| Formula | Symmetry | Theory | Remark | Result |
|---|---|---|---|---|
| Zn₂MgBaGe₂ | P3̄m1 | DFT (r2SCAN) | - | mean atoms-in-molecules (AIM) charge on Ba 1.22 e; mean atoms-in-molecules (AIM) charge on Mg 1.60 e; mean atoms-in-molecules (AIM) charge on Zn -0.20 e; mean atoms-in-molecules (AIM) charge on Ge -1.21 e |
| HfZr2S6 | R-3 | DFT (LDA) | doubtful: it includes the strain energy of another functional's geometry | formation energy from the elements -1.68 eV/atom |